formula, symmetry, method, remark, result
Ti4GaN2, Cmcm, r2SCAN, -, magnetic moment per atom 0.00 μB per atom
SrRu2P2, I4/mmm, r2SCAN, "metallic, and in good metals electrons carry most of the heat", "electronic thermal conductivity κ_e at 300 K estimated using the Wiedemann-Franz law 32 W/mK; B/G 1.80; longitudinal sound velocity 5.15 km s⁻¹; transverse elastic wave velocity v_t 2.91 km s⁻¹; mean acoustic wave velocity 3.23 km s⁻¹; Debye temperature 364 K; κ_L,min 0.87 W/mK"